Calculated properties

r²SCAN run on Y₃LiS₄ (Pm-3m, #221) finished: unscreened plasma energy of the conduction electrons = 4.99 eV, energy of the lowest plasmon mode = 2.27 eV, interband absorption onset energy = 1.40 eV, width Δ(ħω) of the transparency band above the plasmon = 1.91 eV, negative of the ratio of the real to the imaginary part of the permittivity at 633 nm = 1.1, absorptance averaged over the solar spectrum in the opaque limit = 48 %
r²SCAN run on ideal β-cristobalite silica finished: high-frequency dielectric constant ε_∞ (r2SCAN) = 2.01 [measured: SiO2 (α-quartz, P3121): electronic permittivity 2.4]
r²SCAN run on Rh₂BaB₂ (Fddd, #70) finished: reflectivity at 450 nm = 47 %, reflectivity at 550 nm = 49 %, reflectivity at 633 nm = 46 %, reflectivity at 650 nm = 45 %
r²SCAN+rVV10 with HSE06 band edges run on cubic gallium phosphide (100)/rock-salt lithium fluoride (100) junction finished: valence band offset E_v(GaP) − E_v(LiF) = 5.37 eV, conduction band offset E_c(GaP) − E_c(LiF) = -4.26 eV
r²SCAN run on V₄CaO₁₀ (Aem2, #39), (100) surface, outermost layer half a layer of O, subsurface VO finished: surface relaxation Δz of the outer O atoms (relative to the slab center, outward positive) = -0.16 Å
r²SCAN run on Cd₂BaK₂H₈ (R-3m, #166) finished: shortest Cd–H bond length = 1.82 Å, shortest K–H bond length = 2.72 Å, shortest Ba–H bond length = 2.73 Å
HSE06+BSE run on AlGaLi₂O₄ (I-4, #82) finished: electron–hole binding energy of the lowest direct excitonic state = 0.781 eV, optical gap (lowest bright exciton) = 5.308 eV, refractive index at 589 nm including excitonic effects = 1.764
r²SCAN run on V₂AuAgS₄ (P-3m1, #164) finished: average Bader charge of Ag = 0.30 e, average Bader charge of Au = 0.16 e, average Bader charge of V = 1.43 e, average Bader charge of S = -0.83 e
r²SCAN run on ZnMg₂SrSi (I4mm, #107) (remark: metallic, and in good metals electrons carry most of the heat) finished: K/G = 1.24, longitudinal sound velocity = 5.53 km s⁻¹, transverse acoustic velocity = 3.45 km s⁻¹, v_m = 3.80 km s⁻¹, Debye temperature θ_D = 397 K, theoretical minimum κ_L = 0.85 W m⁻¹ K⁻¹
RPA@r²SCAN run on RhLi₂O₂F (P-3m1, #164) finished: formation energy = -1.98 eV atom⁻¹
r²SCAN+D4 run on HgO (P3221) finished: formation energy = -0.43 eV atom⁻¹ [measured: formation enthalpy -21.4 kcal/mol (hexagonal, 298 K)]
r²SCAN run on Ga₃Ni₂Mg₄ (C2/m, #12) finished: width of the energy range where the principal components of Re ε differ in sign = 0.00 eV, average imaginary part of the interband relative permittivity (800–2500 nm) = 40
PBEsol run on PbSi2CGe2 (P3m1), +1% biaxial strain in the (11-20) plane finished: density of states within about 0.2 eV of the Fermi energy = 0.066 states/eV per atom, E_strain = 2.208 meV per atom, avg. in-plane stress (+ = tension) = 1.721 GPa
r²SCAN run on PdTaSi (Pnma, #62) finished: K_0 = 220 GPa
r²SCAN run on Ga₄Au₄Ca₃ (Immm, #71) finished: ε_2^inter(3 eV) = 3.9, ε_2^inter(5 eV) = 6.5
r²SCAN run on C40 TaSi2 (P6222), at 300 K finished: force from third-order IFCs as % of that from second-order IFCs at classical thermal displacements = 13, 4ph percentage of the scattering rate of heat-carrying modes = 2, percentage of lattice thermal conductivity from wave-like tunnelling = 1
r²SCAN run on Zn₉Hf₂Sc (R-3m, #166) finished: n(Sc 3d) per atom summed over filled states = 2.2, occupied Sc 3d band center relative to the Fermi level = -1.53 eV, n(Hf 5d) per atom summed over filled states = 3.7, occupied Hf 5d band center relative to the Fermi level = -1.82 eV, n(Zn 3d) per atom summed over filled states = 10, occupied Zn 3d band center relative to the Fermi level = -7.61 eV
r²SCAN run on In₂SbP (I-42d, #122), neutral vacancy on the In sublattice finished: change in total supercell magnetisation on introducing a vacancy = 0.00 μB
r²SCAN run on MgCa₂N (R-3m, #166) finished: PDOS(E_F) of calcium 3d orbitals per eV per atom of Ca = 0.18, PDOS(E_F) of nitrogen 2p orbitals per eV per atom of N = 0.090
r²SCAN run on Mo₆HfErRb₅O₂₄ (R-3c, #167) finished: electron DOS mass m_de = 6.2 m_e, electron effective density of states (Nc) at room temperature = 3.8e+20 per cm³, ΔE to next CB = 0.00 eV, hole effective mass m_h* = 13 m_e, density-of-states mass m_d* for holes = 16 m_e, effective DOS N_v (T = 300 K) = 1.6e+21 per cm³
r²SCAN run on CaBa₄H₁₀ (R-3m, #166) finished: m_e* in the ab plane = 0.54 m_e, electron effective mass along c = 0.71 m_e
GAM run on WHf₅ (P4/mmm, #123) finished: atomic volume = 21.5 Å3/atom
r²SCAN+U run on V2WO6 (P42/mnm) finished: net spin moment = 0.00 μB per atom
LAK run on PdTaTi₂ (P4/mmm, #123) finished: density of states within about 0.2 eV of the Fermi energy = 0.838 states/eV per atom, mean Fermi velocity ⟨v_F⟩ = 4.072 10⁵ m/s